Computed values

| formula | symmetry | method | remark | result |
|---|---|---|---|---|
| ZnBa2 | Amm2 | PET-OMat-S (machine-learned potential) | doubtful: it relaxed to a cell whose proportions differ from the given one's by over 8% | unit cell volume 288.3 Å³; number of atoms in the cell 6 |
| BiNi2SbAsP | P21 | PET-OMat-S (machine-learned potential) | - | volume of the unit cell (Z = 2) 219.5 Å³; volume per atom 18.29 Å³ |
| BaBi2Se4 | R-3m | r2SCAN+rVV10 | - | unit cell volume (hexagonal axes) 647.3 Å³; number of formula units Z 3 |
| Zr3NiRhCuAl3 | P-6 | r2SCAN meta-GGA | - | volume of the unit cell (Z = 1) 148.8 Å³ |